* PtSi3As2 (P1): DFT (r2SCAN) maximum thickness-shear-mode (TSM) coupling coefficient k² 0.5 %, max. e31,f (clamped film) 0.26 C/m2, maximum thin-film energy harvesting figure of merit 0.36 GPa
* ZrNa2SiO5 (P21/c): DFT (r2SCAN) nearest-neighbour Si–O distance 1.62 angstrom, nearest-neighbour Zr–O distance 2.00 angstrom, nearest-neighbour Na–O distance 2.33 angstrom
* GeSiON2 (P21), T = 300 K: DFT (r2SCAN) lattice contribution to the thermal conductivity along a within one grain of size 100 nm 16 W m-1 K-1, κL ∥ b (within one 100 nm grain) 16 W m-1 K-1, intragranular κ_lat along the c axis (grain size 100 nm) 16 W m-1 K-1
* Zr4GaC2Sb (P-6m2): DFT (r2SCAN) Re εr at 633 nm wavelength -3.1, ε2 at 633 nm 16
* yttrium rhodium germanide YRhGe2 (Immm): DFT (r2SCAN) worst-axis ρ0λ 69.8 ×10⁻¹⁶ Ω m²
* Sc3Nb (Pmm2): DFT (r2SCAN) elastic constant C44 35.8 GPa, elastic constant C55 37.4 GPa, elastic constant C66 33.6 GPa
* CrLaOS2 (Pnma), T = 600 K: DFT (r2SCAN) upper cut-off frequency enclosing 50% of the integrated spectral thermal conductivity κ(ω) 63 cm⁻¹, upper cut-off frequency enclosing 90% of the integrated spectral thermal conductivity κ(ω) 211 cm⁻¹
* alpha-dicobalt silicate: DFT (r2SCAN) compression modulus 152 GPa; vs lab value: bulk modulus 148 GPa (olivine, single crystal, 298 K, adiabatic)
* lanthanum iridium silicide LaIr3Si2 (Imma): DFT (r2SCAN) elastic constant C11 383 GPa, elastic constant C12 130 GPa, elastic constant C13 140 GPa, elastic constant C22 369 GPa, elastic constant C23 106 GPa, elastic constant C33 363 GPa
* zinc indium antimonide Zn3InSb3 (R-3): hybrid DFT (HSE06) computed band gap in the presence of spin-orbit coupling 0.00 eV
* GaPSe3S (P1): r²SCAN+rVV10 and r²SCAN (remark: signs depend on the cell's orientation) piezoelectric coefficient d31 -1.8 pC/N, piezoelectric coefficient d32 1.2 pC/N, piezoelectric coefficient d33 1.3 pC/N, piezoelectric coefficient d34 -0.7 pC/N, piezoelectric coefficient d35 -1.7 pC/N, piezoelectric coefficient d36 6.3 pC/N
* NaLuS2 (R-3m), S vacancy: hybrid DFT (HSE06) (remark: further charges may be stable) trap level Et − Ev (+1/+2) 1.83 eV, trap depth Ec − Et (+1/+2) 1.45 eV, trap level Et − Ev (0/+1) 2.56 eV, trap depth Ec − Et (0/+1) 0.71 eV
* lanthanum cerium platinum antimonide LaCePt2Sb2 (P3m1): r²SCAN+rVV10 DOS(EF) (with SOC) 0.16 per eV per atom
* PtGeTe (P213): r²SCAN+rVV10 ΔHf -0.5 eV atom⁻¹
* BaInBF6 (P1), hole transport: HSE06 + spin-orbit coupling 600 K Seebeck coefficient when doped to 1e+18 carriers per cubic centimeter 771 μV/K, 600 K Seebeck coefficient when doped to 1e+19 carriers per cubic centimeter 573 μV/K, 600 K Seebeck coefficient when doped to 1e+20 carriers per cubic centimeter 375 μV/K, 600 K Seebeck coefficient when doped to 1e+21 carriers per cubic centimeter 179 μV/K
* platinum tin selenide PtSn2Se6 (R-3): rVV10 lowest optical phonon frequency at Γ (imaginary shown as negative) 56.16 cm⁻¹
* barium nickel fluoride BaNiF5 (P212121): r²SCAN+U magnetic moment at the Ni site 0.94 Bohr magnetons
* intermetallic Ti3NiZn2 (P-3m1): r²SCAN+rVV10 shear modulus μ 46 GPa, elastic modulus 124 GPa
* orthorhombic perovskite terbium orthoferrite: r²SCAN+U electron effective mass me* along the a direction 2.1 m0, me* along c 5.4 m0, me*[010] 6.7 m0
* K2B4O5(OH)4·H2O (P-1): DFT (r2SCAN) elastic constant C45 1.8 GPa, elastic constant C46 -4.8 GPa, elastic constant C56 -3.0 GPa
* sodium aluminum uranium sulfide Na2AlUS5 (Cmc21): DFT (r2SCAN) energy above hull (E_hull) 89 meV/atom, cohesive energy 4.32 eV atom⁻¹, volumetric mass density 3.60 g/cm^3, E_form (SOC) -1.443 eV atom⁻¹
* PtF5 (platinum(V) fluoride) (C2/c): r²SCAN+rVV10 Néel temperature TN 13 K, magnetic ordering temperature in the mean-field approximation 19 K, Weiss constant θ -1.4 K, bandwidth of the spin-wave dispersion 14 meV, max. magnon speed 3.8 km s⁻¹, lowest magnon velocity 1.6 km s⁻¹
* chalcopyrite copper thiogallate: r²SCAN's bands fitted to HSE06's (with spin-orbit coupling) Eg of the adopted band structure in HSE06 with spin-orbit interaction 2.20 eV
* SbAsSe3 (Pnma): r²SCAN+rVV10 nearest-neighbour As–Se distance 2.57 angstrom, nearest-neighbour Sb–Se distance 2.62 angstrom